Calculated properties

According to r2SCAN, K2Pt(CN)4I2 in P21/c has a formation energy from the elements of -0.2 eV atom⁻¹.
At the r2SCAN level, CeOsSi in P4/nmm shows a density of states at the Fermi energy of 0.94 per eV per atom.